First-principles data

PBE run on Ti4FeCo3 in Im-3m (remark: another spin order may be lower) finished: total spin moment = 2.50 μB/formula unit
r2SCAN run on hexagonal AlWCo6 in P-6m2 (remark: doubtful; another spin order may be lower) finished: total magnetic moment = 5.79 μB/formula unit
r2SCAN run on Ca2YSc in P4mm finished: net magnetic moment = 0.83 μB per formula unit
r2SCAN run on AgCd4P3 in I-4m2 finished: net magnetic moment = 0.00 μB per formula unit
HSE06 run on tetragonal CsRb2CoO4 in I-4m2 (remark: another spin order may be lower) finished: net moment = 4.0 μB/formula unit
r2SCAN+U+rVV10 run on Cs2CrSnCl6 in C2/c finished: total magnetic moment = 0.00 μB per formula unit
r2SCAN run on tetragonal YBi(PO4)2 in I-4m2 finished: total spin moment = 0.00 μB/formula unit
r2SCAN+U run on Fr2NpI6 in Fm-3m finished: magnetic moment per formula unit = 0.00 μB
WC run on cubic CoPtNi6 in Fm-3m (remark: another spin order may be lower) finished: magnetic moment per formula unit = 5.91 μB
r2SCAN run on monoclinic Ni25RhPt5AuGe30BAs in Pm finished: magnetic moment per formula unit = 0.00 μB
r2SCAN run on cubic Zr4BN3 in Pm-3m finished: total magnetic moment = 0.00 μB per formula unit
HSE06 run on cubic CoIn4 in Im-3m finished: magnetic moment = 1.41 μB per formula unit
r2SCAN run on monoclinic AlNi7 in P2/m (remark: another spin order may be lower) finished: magnetic moment = 3.94 μB/formula unit
HSE06 run on Li4Mn2AgAs3 in Imm2 finished: total magnetic moment per formula unit = 0.00 μB
r2SCAN+rVV10 run on orthorhombic magnesium heptaboride in Cmmm finished: net moment per formula unit = 0.00 μB
r2SCAN+rVV10 run on rhombohedral Tl2In2Te3 in R-3m finished: magnetic moment = 0.00 μB per formula unit
r2SCAN run on hexagonal NaCuO in P63/mmc finished: magnetic moment per formula unit = 0.00 μB
r2SCAN run on cubic Co2MnSn in Fm-3m finished: magnetic moment per formula unit = 5.2 μB
r2SCAN+U run on monoclinic Sr2NiIrO6 in P21/c finished: total spin moment = 0.00 μB per formula unit
r2SCAN run on monoclinic HgCdO2 in Cm finished: total spin moment = 0.00 μB/formula unit
r2SCAN run on monoclinic Mo3Te2O15 in Cc finished: magnetic moment = 0.00 μB/formula unit
SCAN run on TiRhCoCu in F-43m (remark: another spin order may be lower) finished: net moment per formula unit = 0.67 μB
r2SCAN run on Tl2ZrF6 in P-3m1 finished: net moment = 0.00 μB/formula unit
r2SCAN+rVV10 run on rhombohedral Tl3AsS3 in R3m finished: net moment per formula unit = 0.00 μB
r2SCAN run on tetragonal Y4ScN4 in I4/m finished: total spin moment = 0.00 μB/formula unit
rev-vdW-DF2 run on delta-AuSn in P63/mmc finished: magnetic moment per formula unit = 0.00 μB
LDA run on VFeRhPt in Pmmm (remark: doubtful) finished: total spin moment = 1.46 μB/formula unit
r2SCAN run on Lu5In5Te8Se2 in R3m finished: total spin moment = 0.00 μB/formula unit
r2SCAN run on tetragonal Cu2Sn2Si3P6 in I-42m finished: total magnetic moment = 0.00 μB/formula unit
r2SCAN run on hexagonal Ti3Cr3Ge2Si in P-62m finished: total magnetic moment per formula unit = 4.89 μB
r2SCAN run on Zn2ZrON2 in P63mc finished: magnetic moment = 0.00 μB/formula unit
r2SCAN run on tetragonal La2Cu2Ag in P4/mbm finished: total spin moment = 0.00 μB/formula unit